Simulation summary

According to PET-MAD, by classical dynamics at 300 K, Rb3NaGe4 [Cmcm, No. 63] (temperature: 800) has a linear expansion coefficient α at room temperature from uMLIP molecular dynamics of 42.3 10⁻⁶/K.